Simulation summary

## FMnO in Imma, orthorhombic
r²SCAN+U results
absolute value of the nuclear quadrupole coupling constant of oxygen: 4.91 MHz
maximum oxygen nuclear quadrupole resonance (NQR) frequency: 1.44 MHz
electric field gradient Vzz at F: -7.69 ×10²¹ V/m²
quadrupole asymmetry parameter for fluorine: 0.41

## Cd4HfO12Sn3 in P-1, triclinic
SevenNet-0 (machine-learned potential) results
E_f: -1.73 eV per atom